{"formula": "Ba7 Ca1 O16", "sg": "Cm", "xc": "PBEsol", "conventional cell volume [Å³]": 760.3, "number of formula units Z": 2}